First-principles data

monoclinic CdAl4Se7 (C2/c) by SevenNet-0+D3(BJ) (machine-learned potential) → cell volume V 1224 Å³, number of formula units Z 4
monoclinic HfIn (C2/m) by r2SCAN meta-GGA → cell volume V (Z = 4) 174.6 Å³